Simulation summary

| formula | space group | method | remark | result |
|---|---|---|---|---|
| ScMnRh2 | P4/mmm | optPBE-vdW | - | magnetic moment per formula unit 4.34 μB |
| Hf2VW | Fm-3m | r²SCAN | doubtful; another spin order may be lower | total spin moment per formula unit 2.56 μB |